First-principles data

## NaGaSi2N4 (Pc)
r²SCAN results
volume: 11 Å³/atom

## rock-salt TiC (Fm-3m)
r²SCAN results
phonon-limited resistivity at 300 K along the best direction in r2SCAN: 11.71 μΩ cm
ratio of the highest to the lowest resistivity by direction in r2SCAN: 1
phonon-limited resistivity at 77 K by Ziman's formula in r2SCAN: 0.40 μΩ cm
rise of the phonon-limited resistivity with temperature at 300 K in r2SCAN: 0.56 % per K
Drude lifetime of the electrons at 300 K in r2SCAN: 28.7 fs
plasma energy in r2SCAN: 3.82 eV

## Na2MnSbCl (P4/nmm)
r²SCAN+rVV10 results
computed band gap: 0.8 eV

## 1T-HfS2 (P-3m1)
r²SCAN+rVV10 results
density: 6.00 g/cm³
energy above competing phases: -87 meV/atom
cohesive energy: 6.09 eV/atom
measured: density 6.03 g/cm³

## LiLuO2 (P-421m)
r²SCAN results
volume: 11 Å³/atom

## CsBeAs (P63/mmc)
r²SCAN+rVV10 results
volume: 26 Å³/atom

## Ag3Co2F7 (P1), start: HSE06
spin-polarised G₀W₀@HSE06 results
margin from the conduction edge up to the lowest empty d level by G0W0 from HSE06: 2.97 eV

## RbNaH2O2 (Pm), Ba substituting for Rb, 1 in 6
revPBE+D3(BJ) results
computed widest gap near the Fermi level: 2.664 eV
computed gap between filled and empty levels: 0.000 eV